DFT results

| compound | space group | expt. | functional | result |
|---|---|---|---|---|
| Ag2MgP2S6 | C2/c | - | r2SCAN | shear modulus 15.1 GPa; Young's modulus 39.1 GPa; Poisson ratio 0.29; density 3.46 g/cm³; hydrostatic bulk modulus 21.3 GPa; universal anisotropy index 6.5 |
| Nb2Pd4Pt | C2/m | - | r2SCAN | shear modulus 75.2 GPa; Young's modulus 203 GPa; Poisson ratio 0.35; density 12.3 g/cm³; hydrostatic bulk modulus 219 GPa; universal anisotropy index 0.91 |
| Y2PdGe | Amm2 | - | r2SCAN | shear modulus 39.6 GPa; Young's modulus 103 GPa; Poisson ratio 0.30; density 6.48 g/cm³; hydrostatic bulk modulus 86.3 GPa; universal anisotropy index 0.71 |
| YSnO2N | P63cm | - | r2SCAN | shear modulus 84.1 GPa; Young's modulus 217 GPa; Poisson ratio 0.29; density 6.14 g/cm³; hydrostatic bulk modulus 171 GPa; universal anisotropy index 0.09 |
| NaI3O8 | P-4 | - | r2SCAN | shear modulus 11.7 GPa; Young's modulus 29.2 GPa; Poisson ratio 0.24; density 4.61 g/cm³; hydrostatic bulk modulus 19.0 GPa; universal anisotropy index 0.46 |
| 1T-RhTe2 | P-3m1 | - | r2SCAN+D4 | shear modulus 21 GPa; Young's modulus 57 GPa |
| Rh2UO6 | P42/mnm | - | r2SCAN | shear modulus 66.0 GPa; Young's modulus 180 GPa; Poisson ratio 0.37; density 8.43 g/cm³; hydrostatic bulk modulus 222 GPa; universal anisotropy index 2.8 |
| SrNb2O6 | P-31m | SrNb2O6 (monoclinic, P21/c): density 5.11 g/cm³ (298 K) | r2SCAN | shear modulus 43.4 GPa; Young's modulus 114 GPa; Poisson ratio 0.31; density 4.73 g/cm³; hydrostatic bulk modulus 87.4 GPa; universal anisotropy index 1.7 |
| Sc2Zn3In | Fmmm | - | r2SCAN | shear modulus 55.2 GPa; Young's modulus 135 GPa; Poisson ratio 0.22; density 6.00 g/cm³; hydrostatic bulk modulus 80.4 GPa; universal anisotropy index 0.24 |
| CrIr8 | I4/mmm | - | r2SCAN | shear modulus 227 GPa; Young's modulus 558 GPa; Poisson ratio 0.23; density 20.9 g/cm³; hydrostatic bulk modulus 344 GPa; universal anisotropy index 0.23 |
| LiAgFeNbO5 | Pca21 | - | r2SCAN | shear modulus 28 GPa; Young's modulus 78 GPa |
| Sm3ErO6 | Ia-3 | - | r2SCAN | shear modulus 60 GPa; Young's modulus 159 GPa |